Q: What does r²SCAN+rVV10 give for CaBi2O5 (Pbca)?
A: The calculated bandgap energy is 1.1 eV.

Q: What does r²SCAN give for NiIr8 (I4/mmm)?
A: The ⟨ε2^inter⟩ (800–2500 nm) is 99.

Task: estimate the r²SCAN+U and HSE06 result for Sr6YFe(BO3)6 (R-3).
Answer: ε(0) 11

Q: What does HSE give for CdNiO2 (Pmmm)?
A: The formation energy from the elements is -1.1 eV per atom.

Task: estimate the MS-B86bl result for LuCuO3 (R-3c) (on the lattice of LaCuO3).
Answer: DOS near EF (about ±0.2 eV) 0.266 states/eV per atom

Q: What does r²SCAN give for SiO2 (Cc)?
A: The stiffness coefficient c44 is 26.6 GPa, the stiffness coefficient c55 is 35.3 GPa, the stiffness coefficient c66 is 15.7 GPa, the stiffness coefficient c15 is -1.8 GPa, the stiffness coefficient c25 is -23.1 GPa and the stiffness coefficient c35 is -1.6 GPa.

Q: What does DFT-LDA give for PtS (P42/mmc) (remark: without LO-TO splitting)?
A: The highest Γ-point phonon frequency is 493 cm-1.

Task: estimate the GW (G0W0 from r²SCAN) result for SrPbSnO4 (Cmcm).
Answer: calculated bandgap energy 4.0 eV